When Th₂Au₃ [P4/mbm, No. 127] is calculated with r2SCAN meta-GGA, the unit-cell volume (10 atoms) is 246.9 Å³.